BaSnO3/LaIn0.5Sc0.5O3 heterojunction on a (001) LaIn0.5Sc0.5O3 substrate
functional: a dielectric-dependent hybrid + spin-orbit coupling
remark: this method failed a lab check: barrier for electrons
conduction-band edge of LaIn0.5Sc0.5O3 above that of BaSnO3: 3.713 eV